Calculated properties

When PbSi₇C₂Ge₆ (Imm2, no. 44) is calculated with DFT (LDA), the calculated bandgap energy is 0.0 eV. When Ga₃SmK₃B₁₂S₁₂I (P6₃22, no. 182) is calculated with B3LYP (remark: 4f levels left out), the calculated minimum vertical gap between the valence and conduction bands is 3.82 eV. As measured, it has an optical gap of 2.35 eV (diffuse reflectance). We ran hybrid DFT (HSE06) on α-hafnium metal (+1% biaxial strain in the (10-10) plane, other dimensions held) and found that its frequency of the lowest Γ-point optical mode (negative values denote imaginary frequencies) is 36.94 cm⁻¹. When TmAgSe2 (P-421m) is calculated with MACE-MPA-0 (machine-learned potential), the second-order elastic constant C44 is 25.88 GPa, the polycrystalline Poisson's ratio ν (Hill average) is 0.268, the vL (polycrystal) is 3.361 km/s, the transverse acoustic velocity vT in polycrystalline form is 1.893 km/s and the Debye temperature from elastic wave velocities is 217.2 K.